formula, symmetry, functional, largest squared electromechanical coupling factor for thickness-shear vibration [%], largest effective e31 of a substrate-clamped film [C m⁻²], maximum energy harvesting figure of merit [GPa]
monoclinic FeNiO12V4, "C2, #5", r2SCAN+U and HSE06, 1.4, 0.29, 0.88
hexagonal ordered ZnW0.5Mo0.5N2, "P-6m2, #187", DFT-r2SCAN, 0.2, 0.45, 0.62
half-Heusler BiLaPd, -, r2SCAN+rVV10 and r2SCAN, 0.6, 0.24, 0.31
Mg3ZnSe4, P-43m, r2SCAN+rVV10 and r2SCAN, 2.3, 0.21, 0.7
CaY2ZrO6, R3, DFT-r2SCAN, 0.6, 0.20, 0.3
cubic CuSc5Te8, "F-43m, #216", r2SCAN+rVV10 and r2SCAN, 0.0, 0.01, 0
monoclinic ordered Cd0.5Zn0.5Te0.5Se0.5, "Cc, #9", r2SCAN+rVV10 and r2SCAN, 0.4, 0.10, 0.11
hexagonal sodium peroxide, "P-62m, #189", DFT-r2SCAN, 1.9, 0.23, 1.2
Zn4P6N12S, I-43m, DFT-r2SCAN, 0.2, 0.11, 0.2
tetragonal AgAl2CuSe4, "I-42m, #121", DFT-r2SCAN, 0.1, 0.09, 0.1
K3B6O10Cl, R3m, DFT-r2SCAN, 3.6, 0.30, 1.9
orthorhombic AgBiCa2S4, "Fmm2, #42", DFT-r2SCAN, 24.4, 1.33, 4.6
monoclinic CdTe3Zn2, "Cc, #9", r2SCAN+rVV10 and r2SCAN, 0.0, 0.02, 0
orthorhombic silicon monosulfide, "Cmc21, #36", r2SCAN+rVV10 and r2SCAN, 0.7, 0.08, 0.1
trigonal ordered Mg0.2Zn0.8S, "P3m1, #156", DFT-r2SCAN, 1.4, 0.27, 1.0
Aurivillius Bi2FNbO5, "Pca21, #29", DFT-r2SCAN, 47.7, 4.79, 18.4
orthorhombic Au2O7Se2, "Pba2, #32", r2SCAN+rVV10 and r2SCAN, 4.6, 0.29, 2.0
Ag2MgSiS4, I-4, DFT-r2SCAN, 10.5, 0.47, 3.2
LuY15O24, C2, DFT-r2SCAN, 0.0, 0.02, 0
Cu6TaNbTe8, P-4m2, r2SCAN+rVV10 and r2SCAN, 0.4, 0.10, 0.12
monoclinic lithium triniobate, "Cm, #8", DFT-r2SCAN, 12.5, 2.73, 30.8
monoclinic ordered PbZr0.75Ti0.25O3, "Cm, #8", DFT-r2SCAN, 55.3, 6.29, 54.0
MgHgS2, P3m1, DFT-r2SCAN, 7.0, 0.53, 2.9
orthorhombic silver aluminum sulfide, "Pna21, #33", DFT-r2SCAN, 3.3, 0.35, 1.8
trigonal F6GaInNi, "P312, #149", r2SCAN+U and HSE06, 0.0, 0.03, 0.02
monoclinic AsIn3P2, "Cc, #9", r2SCAN+rVV10 and r2SCAN, 0.0, 0.01, 0
triclinic vanadium dioxide, "P1, #1", r2SCAN+U and HSE06, 4.5, 1.52, 7.4
monoclinic Ag3F7Pd, "Cm, #8", DFT-r2SCAN, 17.8, 0.96, 9.4
quartz-type boron phosphate, "P3121, #152", DFT-r2SCAN, 0.6, 0.18, 0.63
MgGaVO4, P4122, r2SCAN+U and HSE06, 0.0, 0.01, 0
tetragonal InLa5Te8, "I-4, #82", r2SCAN+rVV10 and r2SCAN, 1.8, 0.40, 0.74
cubic ordered Mg0.75Hg0.25Te, "P-43m, #215", r2SCAN+rVV10 and r2SCAN, 1.1, 0.14, 0.2